Simulation summary

r²SCAN+D4 run on BiCl3 (space group No. 148) finished: unit-cell volume (hexagonal axes, 24 atoms) = 760.8 Å³
SCAN run on B6Y (space group No. 221) finished: unit-cell volume (7 atoms) = 67.97 Å³, volume per atom = 9.710 Å³